Simulation summary

NiSc2 [P-62m] by r²SCAN => volume of the conventional unit cell (Z = 3) 169.0 Å³